tetragonal Zn3Fe2SiS8 (P-4) by r2SCAN meta-GGA => unit cell volume 283.6 Å³, number of atoms in the cell 14